Calculated properties

compound  space group  method  result
cubic Li2NiSi  F-43m  r2SCAN meta-GGA  unit cell volume (Z = 4) 182.1 Å³
MgRu  C2221  r2SCAN meta-GGA  unit cell volume 637.2 Å³; number of atoms in the cell 40